## monoclinic VTiY2O6 (P21/c), absolute temperature 300 K
r²SCAN+U results
lattice thermal conductivity (a): 5.5 W/(m K)
lattice thermal conductivity (b): 5.7 W/(m K)
lattice thermal conductivity (c): 5.1 W/(m K)

## hexagonal Ni6HfGe (P-6m2)
r²SCAN+rVV10 results
calculated band gap: 0.00 eV